DFT (r2SCAN) gives RhGa5 (I4/mcm) a σ_abs/V for a small spherical nanoparticle in water at λ = 400–700 nm of 8.9 μm²/μm³ and a σ_abs/V for a small spherical nanoparticle in water at λ = 700–1350 nm of 4.3 μm²/μm³.
DFT (r2SCAN) gives Zr3Ni2Ru (P4/mmm) an unscreened plasma energy of the conduction electrons of 4.43 eV, a lowest of the three principal unscreened plasma energies of 3.85 eV, an energy of the lowest plasmon mode of 12.84 eV, a localised surface plasmon Q factor (−ε_1/ε_2) for 633 nm light of 0.10, an absorptance averaged over the solar spectrum in the opaque limit of 42 % and a luminous transmittance T_lum for a 10 nm thin film of 30 %.
DFT (r2SCAN) predicts that RbBa7Sc4Nb4O24 (Cm) has a calculated density of 5.86 g cm⁻³, an energy relative to competing phases of 34 meV atom⁻¹ and an E_coh per atom of 6.41 eV/atom.
DFT (r2SCAN) predicts that SmCu2Ge2 (I4/mmm) has a Sm 5d partial density of states at the Fermi level per eV per Sm atom of 0.39, a Cu 3d partial density of states at the Fermi level per eV per Cu atom of 0.088, a Ge 4s partial density of states at the Fermi level per eV per Ge atom of 0.019 and a Ge 4p partial density of states at the Fermi level per eV per Ge atom of 0.24.